Computed values

compound  symmetry  method  remark  result
NdGeBO5  P21/c  hybrid DFT (HSE06)  4f levels left out  computed direct band gap 6.26 eV
Hf2ZrInB  P4/mmm  DFT (r2SCAN)  -  density of states at the Fermi level 0.49 per eV per atom
ScNi3Al2  P6/mmm  DFT (r2SCAN)  -  plasma frequency ωp 5.29 eV; rms band velocity at the Fermi level 5.72 ×10⁵ m/s; resistivity–mean free path product (ρλ) 10.6 ×10⁻¹⁶ Ω m²; ħω_p,min 3.57 eV; largest principal plasma frequency 7.65 eV; product of bulk resistivity and mean free path (ρ0λ) along the optimal axis 5.58 ×10⁻¹⁶ Ω m²
zincblende GaBi  F-43m  DFT (r2SCAN)  -  crystal elongation from the Wulff construction 1; Wulff shape flatness 1; Wulff area ratio A_{hkl}/A_total for the dominant form 97 %; weighted surface energy γ̄ (Wulff shape) 0.411 J m-2; formation energy at a particle size of 5 nm 0.083 eV atom⁻¹; Wulff crystal sphericity 0.91
AgZnBi  C2/m  r2SCAN+rVV10  -  DOS at EF with SOC 0.28 per eV per atom
Li12Sb3As  Pm-3m  DFT (PBEsol)  -  linear birefringence (e-ray index minus o-ray index) 0.000
Ca2AlSi2  P4/mbm  DFT (r2SCAN)  -  real part of the relative permittivity at 633 nm 6.9; dielectric loss factor ε″ at 633 nm wavelength 12
K6Na3AlSb4  P63/mmc  r2SCAN+rVV10  -  Sb c-axis RMS displacement at 298 K 0.142 angstrom; rms displacement of Sb perpendicular to c at 298 K 0.124 angstrom